DFT results

Electrons in KZn4P3 (space group R-3m) was studied in HSE06 with spin–orbit coupling, where its Seebeck coefficient at 300 K (doping 1e+18 per cm³) equals -583 μV/K, its Seebeck coefficient at 300 K (doping 1e+19 per cm³) equals -386 μV/K, its Seebeck coefficient at 300 K (doping 1e+20 per cm³) equals -194 μV/K and its Seebeck coefficient at 300 K (doping 1e+21 per cm³) equals -36 μV/K.
Within HSE06 with spin–orbit coupling, holes in WCoB (space group Pnma) is found to have a Seebeck coefficient at 300 K (doping 1e+18 per cm³) of -6 μV/K, a Seebeck coefficient at 300 K (doping 1e+19 per cm³) of -6 μV/K, a Seebeck coefficient at 300 K (doping 1e+20 per cm³) of -6 μV/K and a Seebeck coefficient at 300 K (doping 1e+21 per cm³) of -4 μV/K.
Within r2SCAN with spin–orbit coupling, electrons in AgTiO(AsO4) (space group C2/c) is found to have a Seebeck coefficient at 300 K (doping 1e+18 per cm³) of -567 μV/K, a Seebeck coefficient at 300 K (doping 1e+19 per cm³) of -371 μV/K, a Seebeck coefficient at 300 K (doping 1e+20 per cm³) of -196 μV/K and a Seebeck coefficient at 300 K (doping 1e+21 per cm³) of -79 μV/K.
Holes in SrMg2N2 (space group P-3m1) was studied in r2SCAN with spin–orbit coupling, where its Seebeck coefficient at 300 K (doping 1e+18 per cm³) equals 684 μV/K, its Seebeck coefficient at 300 K (doping 1e+19 per cm³) equals 486 μV/K, its Seebeck coefficient at 300 K (doping 1e+20 per cm³) equals 291 μV/K and its Seebeck coefficient at 300 K (doping 1e+21 per cm³) equals 121 μV/K.